{"compound": "KBaBi", "space_group": "F-43m", "method": "r²SCAN-L", "conventional cell volume [Å³]": 580.3, "number of atoms in the cell": 12, "volume per atom [Å³]": 48.35}
{"compound": "Fe3Si2O8", "space_group": "C2/m", "method": "r²SCAN+U", "conventional cell volume [Å³]": 262.3, "number of formula units Z": 2}
{"compound": "CuY2KS4", "space_group": "Cmcm, no. 63", "method": "r²SCAN+rVV10", "unit-cell volume (32 atoms) [Å³]": 716.8}
{"compound": "Al2Ni3Ba", "space_group": "P6/mmm, no. 191", "method": "r²SCAN", "conventional cell volume (6 atoms) [Å³]": 99.60, "volume per atom [Å³]": 16.60}
{"compound": "Ru3IrO8", "space_group": "Immm, no. 71", "method": "r²SCAN+rVV10", "volume of the conventional unit cell (24 atoms) [Å³]": 248.9}
{"compound": "LaOBiTe2", "space_group": "P4/nmm, no. 129", "method": "LDA", "conventional cell volume [Å³]": 277.3, "number of atoms in the cell": 10}
{"compound": "Ga2PAs", "space_group": "P3m1", "method": "GFN1-xTB (tight binding)", "volume of the conventional unit cell (4 atoms) [Å³]": 92.68}
{"compound": "AsO (arsenic monoxide)", "space_group": "P3m1, no. 156", "method": "r²SCAN", "volume of the conventional unit cell (24 atoms) [Å³]": 596.9}
{"compound": "VCsN2", "space_group": "Fd-3m, no. 227", "method": "HSE06", "unit cell volume (Z = 8) [Å³]": 567.5}
{"compound": "AlAg4Ti", "space_group": "Cmmm, no. 65", "method": "EAM (force field)", "conventional cell volume (12 atoms) [Å³]": 212.0}
{"compound": "demicheleite-(Br) (BiSBr)", "space_group": "Pnma", "method": "LDA", "cell volume [Å³]": 306.4, "number of formula units Z": 4}
{"compound": "Ga3InP3As", "space_group": "Amm2, no. 38", "method": "HSE06", "unit-cell volume [Å³]": 356.9, "number of formula units Z": 2}
{"compound": "Al5CuPt2", "space_group": "Pm, no. 6", "method": "PET-OMAD-S (machine-learned potential)", "remark": "doubtful: it relaxed to a cell whose proportions differ from the given one's by over 8%", "unit cell volume [Å³]": 115.8, "number of formula units Z": 1}
{"compound": "Mo2SiP", "space_group": "P-6m2", "method": "PBE", "cell volume (4 atoms) [Å³]": 58.97}
{"compound": "RhAl (rhodium aluminide)", "space_group": "P2/m, no. 10", "method": "HSE06", "volume of the unit cell [Å³]": 82.30, "number of formula units Z": 3}
{"compound": "TaNb2N3", "space_group": "P-6m2", "method": "PBEsol", "unit cell volume [Å³]": 63.89, "number of atoms in the cell": 6, "volume per atom [Å³]": 10.65}